DFT results

- La2Pd3AuSb4 (P-4m2): r²SCAN per-atom electron population of the occupied Au(5d) states 9.6, Au 5d-band center vs. EF (occupied states) -5.32 eV, per-atom electron population of the occupied Sb(5s) states 1.6, Sb 5s-band center vs. EF (occupied states) -9.97 eV, per-atom electron population of the occupied Sb(5p) states 3.5, Sb 5p-band center vs. EF (occupied states) -3.70 eV